Pm-3m ZrRh3(100) on Pm-3m Mg3NF3(100); r2SCAN+rVV10; minimum interfacial distance 2.24 Å; interface dipole potential step ΔV 1.97 eV
Pt2B (0001) [P63/mmc]/Si (111) [Fd-3m]; r2SCAN+rVV10; minimum interfacial distance 2.37 Å
R-3m LiPb(10-11) on I4/mmm CaO2(001); r2SCAN+rVV10; minimum interfacial distance 1.86 Å; interface dipole potential step ΔV 0.39 eV
FePd (100) [P4/mmm]/YAlO3 (001) [Pnma]; r2SCAN+rVV10; minimum interfacial distance 1.99 Å; interface dipole potential step ΔV 0.0189 eV